Simulation summary

CsNbSe3 (#36) by r²SCAN with spin–orbit coupling → bandgap (r2SCAN, SOC included) 0.18 eV
antifluorite diberyllium carbide by r²SCAN with spin–orbit coupling → bandgap (r2SCAN, SOC included) 1.53 eV
Li4Sc3InS8 (#166) by r²SCAN with spin–orbit coupling → bandgap (r2SCAN, SOC included) 1.72 eV
Rb3Ta2NCl10 (#139) by r²SCAN with spin–orbit coupling → bandgap (r2SCAN, SOC included) 2.95 eV
Li2ThS3 (#12) by r²SCAN with spin–orbit coupling → bandgap (r2SCAN, SOC included) 2.84 eV
C8H12HgN2S2 (C2/c) by r²SCAN with spin–orbit coupling → bandgap (r2SCAN, SOC included) 2.51 eV
Ag2HgSnTe3S (#8) by r²SCAN with spin–orbit coupling → bandgap (r2SCAN, SOC included) 0.14 eV
Ba2HOBr (#67) by r²SCAN with spin–orbit coupling → bandgap (r2SCAN, SOC included) 3.76 eV
C6H6O5S (P21/c) by r²SCAN with spin–orbit coupling → bandgap (r2SCAN, SOC included) 2.84 eV
sodium tetrathioarsenate (#217) by r²SCAN with spin–orbit coupling → bandgap (r2SCAN, SOC included) 1.93 eV
KCa2Br5 (#71) by r²SCAN with spin–orbit coupling → bandgap (r2SCAN, SOC included) 4.34 eV
NaLiHfF6 (P-31c) by r²SCAN with spin–orbit coupling → bandgap (r2SCAN, SOC included) 8.42 eV